* AgPt3 in #166: r2SCAN (remark: the magnetic order is undecided) net magnetic moment μ 0.09 μB/atom
* Mo2AsP3 in #8: r2SCAN net magnetic moment μ 0.00 μB/atom
* Pt2Ti3C2 in #10: r2SCAN net magnetic moment μ 0.00 μB/atom
* NpPbBr6 in #12: r2SCAN+rVV10 net magnetic moment μ 0.38 μB/atom